Calculated properties

Compound & Symmetry & Method & Remark & Threshold energy for direct absorption of 1 per micrometer [eV] & Theoretical E_onset − E_g [eV] & Threshold energy for direct absorption of 10 per micrometer [eV] & Direct contribution to the absorption coefficient at 589 nm [per μm] & Limiting efficiency of a 0.5-micrometre-thick solar cell based on the direct absorption spectrum [%] \\
\hline
CoMo2Sb2O10 & C2/c & r2SCAN+U shifted to the HSE06 gap & - & 3.30 & 0.35 & 3.71 & 0.00 & 2.3 \\
rubidium gallium zirconium bromide (RbGaZrBr6) & P-31c & r2SCAN+rVV10 shifted to the HSE06 gap & - & 2.94 & 0.02 & 2.94 & 0.00 & 3.9 \\
Ba2B2O5 & P21/c & r2SCAN shifted to the HSE06 gap & - & 6.00 & 0.49 & 6.70 & 0.00 & 0.0 \\
K2Mg2Si2O7 & P-31m & r2SCAN shifted to the HSE06 gap & - & 7.19 & 0.13 & 8.36 & 0.00 & 0.0 \\
rubidium cadmium rhodium bromide (RbCdRhBr6) & P312 & r2SCAN+rVV10 shifted to the HSE06 gap & - & 3.21 & 0.05 & 3.31 & 0.00 & 2.7 \\
TmLuS2Br2 & Pmm2 & r2SCAN+rVV10 shifted to the HSE06 gap & 4f levels left out & 4.45 & 0.65 & 4.51 & 0.00 & 0.0 \\
rubidium tetracyanoplatinate & Imma & r2SCAN shifted to the HSE06 gap & - & 3.49 & 0.01 & 3.62 & 0.00 & 1.3 \\
KHI & R3m & r2SCAN shifted to the HSE06 gap + SOC & - & 5.19 & 0.02 & 5.64 & 0.00 & 0.0 \\